DFT results

Calculations on Th$_3$GeSi (Cmmm, #65) with r2SCAN meta-GGA yield a net spin moment of 0.0 μB per atom.
Calculations on Y2FeCo2 (Cmce) with r2SCAN meta-GGA yield a calculated density of 6.45 g/cm^3, a ΔE vs. competing phases of 78 meV per atom, a cohesive energy of 4.53 eV per atom and a DOS at E$_F$ of 0.68 per eV per atom.
With r2SCAN+U, we obtain for CaLaFeWO6 (P21) a calculated E$_g$^dir of 1.57 eV.
With r2SCAN meta-GGA, we obtain for PdB$_2$O$_4$ (I-42d, #122) (remark: signs depend on the cell's orientation) a r41 (electronic contribution) of 0.09 pm/V and a r63 (electronic contribution) of 0.08 pm/V.
Calculations on CsLaTiS$_4$ (P2$_1$/m, #11) with r2SCAN+rVV10 yield a magnitude of the La quadrupole coupling constant of 50.0 MHz, a highest NQR transition frequency for La of 10.4 MHz, a principal component of the electric field gradient at the titanium site of -3.22 ×10²¹ V/m², an asymmetry parameter of the electric field gradient at Ti of 0.31, a magnitude of the Ti quadrupole coupling constant of 19.2 MHz and a highest NQR transition frequency for Ti of 4.08 MHz.
Calculations on Ba$_2$MgIrO$_6$ (Fm-3m, #225) with r2SCAN meta-GGA yield a principal component of the electric field gradient at the barium site of 0.64 ×10²¹ V/m², an asymmetry parameter of the electric field gradient at Ba of 0.00, a magnitude of the Ba quadrupole coupling constant of 3.66 MHz, a highest NQR transition frequency for Ba of 1.83 MHz, a principal component of the electric field gradient at the magnesium site of -0.136 ×10²¹ V/m² and an asymmetry parameter of the electric field gradient at Mg of 0.00.
Calculations on Mg2MnVO6 (P1) with r2SCAN+U (remark: without LO-TO splitting) yield a highest optical phonon frequency at Γ of 728 cm-1.
With HISS, we obtain for strontium hydride iodide (SrHI) (P4/nmm, #129) a calculated electronic band gap of 4.7 eV.